Task: estimate the r2SCAN meta-GGA result for PtAuSn4 (P4/mmm).
Answer: CIELAB lightness L* 86, a* value 0.00, CIE b* 11 and C* (CIELAB color) 11